Li₇O₆Ta (#146)
functional: WC
unit cell volume (hexagonal axes, Z = 3): 393.5 Å³